Computed values

crystal & space group & method & result \\
\hline
Sr2Pd3CuBi4 & P-4m2 & HISS & unit-cell volume 251.9 Å³; number of atoms in the cell 10 \\
Cu$_3$Ru$_2$Mo$_3$ & R32, No. 155 & HSE06 hybrid DFT & unit-cell volume (hexagonal axes) 330.9 Å³; number of formula units Z 3; volume per atom 13.79 Å³ \\
GaInAg$_2$Te$_4$ & I$\bar{4}$, No. 82 & DFT (PBEsol) & unit-cell volume (16 atoms) 502.3 Å³; volume per atom 31.39 Å³ \\
In2AlN2P & Imm2 & PET-OMAD-S (machine-learned potential) & unit-cell volume 169.3 Å³; number of formula units Z 2 \\
SnSr$_4$Te$_5$ & I4/mmm, No. 139 & MACE-MPA-0 (machine-learned potential) & unit-cell volume (20 atoms) 739.9 Å³; volume per atom 36.99 Å³ \\
Ta2MoN3 & P-6m2 & DFT (PBEsol) & unit-cell volume 62.42 Å³; number of atoms in the cell 6 \\
Ca2Bi2Se2S3 & R-3m & r2SCAN meta-GGA & unit-cell volume (hexagonal axes) 723.6 Å³; number of atoms in the cell 27 \\
Si2C3 & R3m & DFT (PBEsol) & unit-cell volume (hexagonal axes, Z = 6) 280.5 Å³ \\